DFT results

Task: estimate the r2SCAN meta-GGA result for tetragonal Mn2FeCoO4 [#82] (remark: not the ground state).
Answer: magnetic moment per formula unit 16.81 μB

Task: estimate the DFT-LDA result for orthorhombic Sr2CoO3 [#71] (remark: other calculations of this phase find no net moment).
Answer: magnetic moment per formula unit 1.49 μB

Task: estimate the r2SCAN meta-GGA result for trigonal BaRuVO6 [#149].
Answer: magnetic moment per formula unit 0.00 μB

Task: estimate the r2SCAN meta-GGA result for tetragonal MgTi2Pd3 [#123].
Answer: magnetic moment per formula unit 0.00 μB

Task: estimate the r2SCAN meta-GGA result for La2Co3 [P-3m1].
Answer: magnetic moment per formula unit 4.93 μB

Task: estimate the r2SCAN meta-GGA result for Pd4Ag [R-3m].
Answer: magnetic moment per formula unit 1.2 μB

Q: What does r²SCAN-L give for cubic Sr2MnReO6 [#225] (remark: doubtful)?
A: The magnetic moment per formula unit is 1.33 μB.

Q: What does r²SCAN+rVV10 give for monoclinic In3P2 [#6]?
A: The magnetic moment per formula unit is 0.00 μB.

Q: What does HSE06 hybrid DFT give for orthorhombic LaBiFe2O6 [#31] (remark: other calculations of this phase find no net moment)?
A: The magnetic moment per formula unit is 10.00 μB.

Q: What does r²SCAN+rVV10 give for trigonal K2PbCl6 [#162]?
A: The magnetic moment per formula unit is 0.00 μB.

Task: estimate the HSE06 hybrid DFT result for monoclinic FeV2Se4 [#8].
Answer: magnetic moment per formula unit 0.00 μB

Q: What does BEEF-vdW give for Hf2VTe6 [C2/m] (remark: other calculations of this phase find no net moment)?
A: The magnetic moment per formula unit is 1.67 μB.

Q: What does r²SCAN+rVV10 give for orthorhombic Ga4P3N [#38]?
A: The magnetic moment per formula unit is 0.00 μB.

Task: estimate the HSE06 hybrid DFT result for orthorhombic AgSnON [#26].
Answer: magnetic moment per formula unit 0.00 μB

Task: estimate the PBE+U result for trigonal LiPbVF6 [#163] (remark: another spin order may be lower).
Answer: magnetic moment per formula unit 2.00 μB

Task: estimate the HSEsol result for chalcopyrite CdGeP2.
Answer: magnetic moment per formula unit 0.00 μB

Task: estimate the r²SCAN+rVV10 result for orthorhombic La16As2O16Te3Se2 [#71].
Answer: magnetic moment per formula unit 0.00 μB

Q: What does r2SCAN meta-GGA give for orthorhombic FeCoPt2 [#47] (remark: another spin order may be lower)?
A: The magnetic moment per formula unit is 5.98 μB.

Q: What does DFT (PBEsol) give for cubic Ba2RuZnO6 [#225] (remark: not the ground state)?
A: The magnetic moment per formula unit is 1.98 μB.

Task: estimate the DFT (PBEsol) result for orthorhombic Fe4S3F5 [#63] (remark: not the ground state).
Answer: magnetic moment per formula unit 14.93 μB

Q: What does r2SCAN meta-GGA give for orthorhombic ZrGeTe3 [#62]?
A: The magnetic moment per formula unit is 0.00 μB.

Q: What does r²SCAN+rVV10 give for trigonal NaPbLaIr6B7N7Te12 [#143]?
A: The magnetic moment per formula unit is 0.00 μB.

Q: What does r2SCAN meta-GGA give for Pa2PtAl3 [P63/mmc]?
A: The magnetic moment per formula unit is 0.00 μB.

Q: What does r2SCAN meta-GGA give for Al2BN3 [P21]?
A: The magnetic moment per formula unit is 0.00 μB.